Calculated properties

We ran LDA against the same mixture relaxed again on SrAu2Ga (Pnma) (compare: mixture) and found that its LDA decomposition energy (compound minus competing-phase mixture) is 15 meV atom⁻¹.